1. monoclinic Ge<sub>3</sub>AsTe<sub>6</sub> (space group P2<sub>1</sub>/m): r2SCAN+rVV10 electron occupation of the 4s subshell per germanium atom 1.8, E<sub>F</sub>-referenced center of mass of the occupied Ge 4s partial DOS -7.76 eV, electron occupation of the 4p subshell per germanium atom 2.3, E<sub>F</sub>-referenced center of mass of the occupied Ge 4p partial DOS -4.08 eV, electron occupation of the 4s subshell per arsenic atom 1.9, E<sub>F</sub>-referenced center of mass of the occupied As 4s partial DOS -10.96 eV
2. triclinic zinc mercury sulfide (Zn<sub>2</sub>HgS<sub>3</sub>) (space group P1): EV93 conduction-band effective mass 0.21 m_e
3. tetragonal intermetallic Sr<sub>2</sub>Au<sub>4</sub>In<sub>2</sub>Al (space group I4/mmm): r2SCAN unscreened intraband plasma energy 6.16 eV, lowest principal unscreened plasma frequency 5.89 eV, lowest plasmon excitation energy 10.96 eV, LSPR quality factor −ε′/ε″ (λ = 633 nm) 1.1, solar absorptivity of the opaque material 27 %, visible transmittance T<sub>vis</sub> at a film thickness of 10 nm 37 %
4. rhombohedral zinc cobalt fluoride (Zn<sub>2</sub>CoF<sub>6</sub>) (space group R3): r2SCAN+U average volume of zinc atoms by Bader partitioning 8.8 Å^3, average volume of cobalt atoms by Bader partitioning 9.3 Å^3, average volume of fluorine atoms by Bader partitioning 13.9 Å^3
5. trigonal scandium selenide (Sc<sub>2</sub>Se<sub>3</sub>) (space group P-31c): r2SCAN Fröhlich coupling constant α for electrons 1.34, electron polaron stabilization energy 49 meV, conduction-band polaron mass 1.2 m_e, Fröhlich electron-phonon coupling parameter for holes 0.945, stabilisation energy of the hole polaron 34 meV, polaron effective mass m<sub>p</sub>* (holes) 0.55 m_e
6. orthorhombic copper zinc gold oxide (CuZnAuO<sub>4</sub>) (space group Imma): r2SCAN conduction-band effective mass 1.30 m_e
7. hexagonal lutetium manganese gallium silicide (Lu<sub>3</sub>Mn<sub>3</sub>Ga<sub>2</sub>Si) (space group P-62m): r2SCAN+DMFT at 600 K with a fixed double counting, paramagnetic, from the conductivity under 0.5 eV DMFT plasma energy from the partial conductivity sum rule with a cutoff of 0.5 eV 3.02 eV
8. orthorhombic copper germanide (Cu<sub>5</sub>Ge) (space group Cmmm), (100) slab, t<sub>film</sub> = 5.5 Å: HSE06 work function 4.58 eV
9. a-Ge–As–Sb–Se (5 at.% Ge, 14 at.% As, 28 at.% Sb and 53 at.% Se): r2SCAN with HSE06's shift (remark: a learned potential made the glass) refractive index n at λ = 1550 nm 3.281
10. tetragonal thallium palladium oxide (Tl<sub>2</sub>Pd<sub>2</sub>O<sub>5</sub>) (space group P4<sub>2</sub>/mmc), (110) slab: r2SCAN work function 5.71 eV
11. Ti3Pt (space group Pm-3n): r2SCAN lightness in the CIE L*a*b* color space 83, redness (a*) -2, CIE b* 11, C* 12
12. monoclinic intermetallic SrAgGa (space group C2/m): r2SCAN product of resistivity and electron mean free path along the least favourable axis 44.2 ×10⁻¹⁶ Ω m²
13. cubic cobalt manganese selenide (Co<sub>4</sub>MnSe<sub>8</sub>) (space group F-43m): r2SCAN mean Bader effective charge Q<sub>B</sub> of Co 0.57 e, mean Bader effective charge Q<sub>B</sub> of Mn 1.06 e, mean Bader effective charge Q<sub>B</sub> of Se -0.42 e
14. Rh on amorphous HfO2: r2SCAN (remark: a learned potential made the glass) metal work function after separation from the dielectric 4.765 eV, work of separation with slabs frozen at the interface geometry 1.799 J/m^2
15. Y4SeO2 (space group R-3m), +1% biaxial strain in the (11-20) plane, other dimensions held: r2SCAN DOS near E<sub>F</sub> (about ±0.2 eV) 0.432 states/eV per atom, E<sub>strain</sub> 2.623 meV/atom, average in-plane stress (tensile positive) 2.086 GPa
16. cubic intermetallic Ti<sub>6</sub>PtIn (space group Fm-3m): r2SCAN formation enthalpy -0.33 eV atom⁻¹
17. tetragonal Ag<sub>2</sub>AuSiSe<sub>4</sub> (space group I-42m): r2SCAN+rVV10 Ag-site V<sub>zz</sub> -3.72 ×10²¹ V/m², quadrupole asymmetry parameter for silver 0.00, Si-site V<sub>zz</sub> 0.01 ×10²¹ V/m², Se-site V<sub>zz</sub> 19.7 ×10²¹ V/m², quadrupole asymmetry parameter for selenium 0.80
18. monoclinic lithium strontium rhenium nitride (LiSr<sub>2</sub>ReN<sub>4</sub>) (space group P2<sub>1</sub>/m): DD-r2SCANH with spin-orbit coupling calculated band-gap energy 3.50 eV
19. h-BN, substitutional Co impurity at the B site (Co<sub>B</sub>), growth conditions most conducive to defect formation: r2SCAN+rVV10 with HSE06 band edges formation energy with the Fermi level at midgap 4.78 eV
20. cubic intermetallic MnAg<sub>3</sub> (space group Pm-3m), in the unit cell of MnPt<sub>3</sub>: PBEsol total magnetic moment per atom 1.03 μ_B/atom
21. orthorhombic NiSe<sub>2</sub>O<sub>5</sub> (space group Pbcn): r2SCAN+U energy above the hull (EAH) 0.0 meV/atom, ρ 4.68 g/cm³
22. Na2Cr2TiTe6 (space group C2/m): r2SCAN+rVV10 orbital-resolved DOS at E<sub>F</sub> for Cr 3d (eV⁻¹ per Cr atom) 0.051, orbital-resolved DOS at E<sub>F</sub> for Ti 3d (eV⁻¹ per Ti atom) 0.86, orbital-resolved DOS at E<sub>F</sub> for Te 5s (eV⁻¹ per Te atom) 0.002, orbital-resolved DOS at E<sub>F</sub> for Te 5p (eV⁻¹ per Te atom) 0.026
23. orthorhombic lanthanum cobalt phosphide (LaCo<sub>5</sub>P<sub>3</sub>) (space group Cmcm): r2SCAN elastic shear modulus 94.6 GPa, modulus of elasticity 241 GPa, Poisson ratio (ν) 0.27, ρ 7.42 g/cm³, hydrostatic bulk modulus 175 GPa, universal anisotropic index 0.46 [expt.: density = 7.22 g/cm³ (X-ray density, X-ray diffraction)]
24. orthorhombic intermetallic RhCuGa<sub>2</sub> (space group Cmme): r2SCAN DOS at E<sub>F</sub> 0.11 per eV per atom
25. orthorhombic intermetallic ThNiSn (space group Pnma): r2SCAN total magnetic moment per atom 0.00 μ_B/atom
26. cubic intermetallic ScMgCu<sub>4</sub> (space group F-43m): r2SCAN real part of the relative permittivity at 633 nm -9.8, optical dielectric constant (imaginary part, 633 nm) 17
27. tetragonal Au<sub>2</sub>CdSiTe<sub>4</sub> (space group I-42m): PET-OMat-S (machine-learned potential) (remark: without LO-TO splitting) highest-frequency Γ mode without LO–TO splitting 313 cm^-1
28. In4PAs2Sb (space group P-4m2): r2SCAN bulk modulus K 55 GPa
29. rhombohedral nickel scandium fluoride (NiScF<sub>6</sub>) (space group R-3): r2SCAN+U average volume of nickel atoms by Bader partitioning 7.0 Å^3, average volume of scandium atoms by Bader partitioning 8.2 Å^3, average volume of fluorine atoms by Bader partitioning 14.7 Å^3
30. AgNb2Se4 (space group P3m1): r2SCAN+rVV10 unscreened plasma frequency 2.34 eV, r.m.s. Fermi speed 2.92 ×10⁵ m/s, electrical resistivity times electron MFP 27.0 ×10⁻¹⁶ Ω m², minimum plasma energy ħω_p 1.43 eV, ħω_p (max) 2.68 eV, ρ<sub>0λ</sub> along the best axis 20.8 ×10⁻¹⁶ Ω m²
31. orthorhombic GeF<sub>2</sub> (space group P2<sub>1</sub>2<sub>1</sub>2<sub>1</sub>): r2SCAN powder d<sub>eff</sub> 0.20 pm/V, maximum SHG coefficient d for parallel pump and harmonic polarizations 0.28 pm/V, Miller's delta 0.024 pm/V
32. phenakite-type Li<sub>2</sub>BeF<sub>4</sub>: r2SCAN (remark: without LO-TO splitting) highest-frequency Γ mode without LO–TO splitting 877 cm^-1